{"formula": "Cs4USe4", "sg": "#121", "xc": "r²SCAN+rVV10", "on-site magnetic moment m_U [μB]": 1.83, "on-site magnetic moment m_Se [μB]": -0.04}
{"formula": "Cd(CH4N2S)2(SCN)2·2H2O", "sg": "#2", "case": "v_O", "xc": "DD-RSH-CAM", "remark": "further charges may be stable", "ε(2+/0) − E_v [eV]": 1.74, "E_c − ε(2+/0) [eV]": 4.72}
{"formula": "La2BiTe", "sg": "#166", "case": "Br_Te, 1 in every 7 substituted", "xc": "MS-PBEl", "remark": "doubtful: it includes the strain energy of another functional's geometry", "energy of substitution [eV]": 0.65}
{"formula": "Sr2NF", "sg": "#141", "xc": "r2SCAN meta-GGA", "N 2p orbital occupancy per atom": 4.9, "N 2p-band center vs. VBM (occupied states) [eV]": -0.81, "F 2p orbital occupancy per atom": 5.8, "F 2p-band center vs. VBM (occupied states) [eV]": -6.67}
{"formula": "Sr2Ca2Bi2O", "sg": "#139", "case": "at a temperature of 300 K", "xc": "r²SCAN+rVV10", "lattice thermal conductivity along the a axis within a single 100 nm grain [W/(m·K)]": 2.8, "phonon thermal conductivity in the b direction inside one 100 nm grain [W/(m·K)]": 2.8, "c-axis lattice thermal conductivity of a single 100 nm grain [W/(m·K)]": 0.76}
{"formula": "Ba2BiSbO6", "sg": "Fm-3m", "xc": "GW (G0W0@r²SCAN)", "calculated smallest valence-to-conduction band separation at the same k-point [eV]": 4.47, "spectral weight of the quasiparticle peak at the VBM": 0.78, "QP weight at the CBM": 0.82, "calculated band-gap energy (incl. SOC) [eV]": 2.89, "calculated lowest direct bandgap including spin-orbit interaction [eV]": 4.20}
{"formula": "Ba4In2Te2Se5", "sg": "#127", "case": "at a temperature of 600 K", "xc": "r²SCAN+rVV10", "cubic anharmonic force as a percentage of the harmonic force at classical thermal displacements": 29, "percentage contribution of four-phonon processes to the scattering of heat-carrying phonons": 15, "percentage contribution of tunneling to thermal conductivity": 27}
{"formula": "MgCd2ZnSe4", "sg": "I-4", "case": "Li on Cd's site, site 2c at 0 0.5 0.25, in the growth that favours it most", "xc": "r²SCAN+rVV10 with HSE06 band edges", "remark": "further charges may be stable", "E_form at the VBM (q = +1) [eV]": 1.39, "E_form at the VBM (q = 0) [eV]": 1.04, "E_form at the VBM (q = -1) [eV]": 1.42}